Calculations on 2H-MoTe2 (P63/mmc) with LDA yield a unit cell volume of 146.5 Å³ and a number of formula units Z of 2.
Calculations on Mg2TaN3 (#36) with PBEsol yield a unit cell volume of 314.9 Å³ and a number of formula units Z of 4.
Calculations on Sr3Ca3IrPt2 (#189) with BEEF-vdW yield a unit cell volume (Z = 1) of 258.0 Å³ and a volume per atom of 28.67 Å³.
With HSE06, we obtain for TmBiO3 (#161) a unit cell volume (hexagonal axes, 30 atoms) of 471.9 Å³.
With MACE-MPA-0 (machine-learned potential), we obtain for Hf6CN5 (#12) a unit cell volume (Z = 2) of 281.7 Å³.
Calculations on AlBP2 (#156) with PET-OMat-S (machine-learned potential) yield a unit cell volume (4 atoms) of 64.59 Å³.
Calculations on Ni5Te8 (#164) with PBE yield a unit cell volume of 283.2 Å³, a number of atoms in the cell of 13 and a volume per atom of 21.78 Å³.
With PBEsol, we obtain for Co3PdMn2 (#156) a unit cell volume of 66.91 Å³ and a number of formula units Z of 1.
With rev-vdW-DF2, we obtain for Rb2AgIrF6 (Fm-3m) a unit cell volume of 674.6 Å³ and a number of atoms in the cell of 40.
Calculations on FeW3 (Fm-3m) with EAM (force field) yield a unit cell volume (Z = 4) of 238.1 Å³ and a volume per atom of 14.88 Å³.
With PBEsol, we obtain for ordered Mg0.25Hg0.25Zn0.5Se (#121) a unit cell volume (16 atoms) of 397.2 Å³.
Calculations on Pd3Te2 (Cmcm) with r2SCAN yield a unit cell volume of 396.6 Å³ and a number of formula units Z of 4.
With SevenNet-0 (machine-learned potential), we obtain for AlSn3C3N (#6) a unit cell volume (Z = 1) of 121.1 Å³ and a volume per atom of 15.13 Å³.
With PET-MAD-S 1.6 (machine-learned potential), we obtain for alpha-cristobalite silica (#96) a unit cell volume of 172.4 Å³ and a number of formula units Z of 4.
With SevenNet-l3i5 (machine-learned potential), we obtain for PtNi3GeSi (P3m1) a unit cell volume of 157.1 Å³, a number of atoms in the cell of 12 and a volume per atom of 13.09 Å³.
With r2SCAN, we obtain for ordered Ba0.25Sr0.75S (#123) a unit cell volume (8 atoms) of 232.8 Å³ and a volume per atom of 29.10 Å³.
Calculations on Mg3Ta2B10 (#191) with PBE yield a unit cell volume (Z = 1) of 142.2 Å³.
Calculations on ScIn2Ga2N5 (Immm) with SevenNet-0 (machine-learned potential) yield a unit cell volume of 230.8 Å³, a number of formula units Z of 2 and a volume per atom of 11.54 Å³.
Calculations on ordered Ge0.75Si0.25C (#6) with SOGGA yield a unit cell volume (8 atoms) of 94.41 Å³.
With r2SCAN+rVV10, we obtain for PdAl2Cl8 (#14) a unit cell volume of 587.0 Å³ and a number of formula units Z of 2.
Calculations on Li3TlI4 (#65) with PET-MAD-S 1.6+D3(BJ) (machine-learned potential) yield a unit cell volume of 486.8 Å³ and a number of formula units Z of 2.
Calculations on ZrSiO4 (zirconium silicate) (#216) with PBEsol yield a unit cell volume (Z = 4) of 561.9 Å³.
Calculations on Ti5TaAl2 (#55) with r2SCAN yield a unit cell volume of 266.4 Å³ and a number of atoms in the cell of 16.
With PBEsol, we obtain for Mg2ZnSb2 (#156) a unit cell volume (5 atoms) of 121.5 Å³.